[AM05] LaH2F (space group P6/mmm, No. 191): volume of the unit cell = 69.05 Å³, number of formula units Z = 1